Calculated properties

crystal, space group, system, functional, result
HgCdTe2, I-42d, holes in the valence band, HSE06 with spin–orbit coupling, Seebeck coefficient at 300 K (doping 1e+18 per cm³) 443 μV/K; Seebeck coefficient at 300 K (doping 1e+19 per cm³) 250 μV/K; Seebeck coefficient at 300 K (doping 1e+20 per cm³) 92 μV/K; Seebeck coefficient at 300 K (doping 1e+21 per cm³) 27 μV/K
Sr5Sn4, C2/m, -, r²SCAN, permittivity at 633 nm (ε1) 7.7; permittivity at 633 nm (ε2) 17
Ta3CSe3, -, "neutral Ta vacancy (V_{Ta}) in a sheet, periodic cell with 28 atoms", r²SCAN+D3(BJ), calculated gap between filled and empty levels 0.000 eV
RbGaC2O6, R-3, -, r²SCAN, lowest optical phonon at the zone centre (negative if imaginary) 81.97 cm⁻¹; mean electronic relative permittivity 2.615; long-wavelength refractive index (mean over directions) 1.617; birefringence (extraordinary less ordinary index) -0.194
ZrV2C, Cmcm, ε_biax = +2.4% in the (010) plane, v2-sregTM, density of states within about 0.2 eV of the Fermi level 0.776 states/eV per atom
Ac2ZnCoO6, Fm-3m, -, r²SCAN+U, mean spins with what they induce (Co) 1 μB
Y6Ge3S14, P3, electron carriers, HSE06 with spin–orbit coupling, highest power factor over relaxation time (300 K) 9.6 ×10¹⁰ W/(m K² s); highest power factor over relaxation time (600 K) 16 ×10¹⁰ W/(m K² s); highest power factor over relaxation time (900 K) 21 ×10¹⁰ W/(m K² s)
Ti11Co4Al9, Cmmm, -, r²SCAN, mean Bader charge (Ti) 1.05 e; mean Bader charge (Co) -2.10 e; mean Bader charge (Al) -0.35 e